First-principles data

Formula, Space group, Theory, Result
Sr3ScCrO6, R-3c, PBE+U, "conventional cell volume (hexagonal axes, 66 atoms) 920.0 Å³"
orthorhombic RuGe₂ (ruthenium germanide), "Cmce, No. 64", HISS, conventional cell volume 375.6 Å³; number of formula units Z 8